K5InS4 (Pbca); r2SCAN+rVV10; volume of the conventional unit cell (80 atoms): 2636 Å³
InAl3As4 (P-43m); GFN1-xTB (tight binding); volume of the conventional unit cell: 181.0 Å³; number of formula units Z: 1
ZrCo6Ge3Si3 (P-6m2); GGA-PBEsol; volume of the conventional unit cell: 159.5 Å³; number of formula units Z: 1
TiC (P63mc); PET-OMAD-S (machine-learned potential); volume of the conventional unit cell (8 atoms): 93.25 Å³
delafossite CuGaO2 (R-3m); r2SCAN+U+rVV10; volume of the conventional unit cell (hexagonal axes, 12 atoms): 129.8 Å³; volume per atom: 10.82 Å³
Pd4Cu3Al2 (P-3m1); r²SCAN; volume of the conventional unit cell: 120.3 Å³; number of formula units Z: 1; volume per atom: 13.37 Å³
CaTaN2 (R-3m); PET-MAD-S 1.6 (machine-learned potential); volume of the conventional unit cell (hexagonal axes, 12 atoms): 145.4 Å³
strontium aluminum niobate (Fm-3m); vdW-DF3-opt1; volume of the conventional unit cell (Z = 4): 470.0 Å³
TaF4 (I4/mmm); r2SCAN+rVV10+SOC; volume of the conventional unit cell: 127.3 Å³; number of formula units Z: 2
WAs (Pnma); r²SCAN; volume of the conventional unit cell (Z = 4): 130.5 Å³
Si4CGe3 (Pmm2); GGA-PBEsol; volume of the conventional unit cell (Z = 1): 144.4 Å³
Ti2N2O (Cmc21); r²SCAN; volume of the conventional unit cell: 327.1 Å³; number of atoms in the cell: 20
Sr3Ni4Sb4 (I-43m); r²SCAN; volume of the conventional unit cell: 499.4 Å³; number of atoms in the cell: 22
MAX-phase Ti2GeC; SCAN; volume of the conventional unit cell (8 atoms): 105.3 Å³
36H-SiC (P3m1); HSE; volume of the conventional unit cell: 740.2 Å³; number of formula units Z: 36; volume per atom: 10.28 Å³
BaLa3Al2 (Pmc21); r²SCAN; volume of the conventional unit cell (Z = 2): 390.5 Å³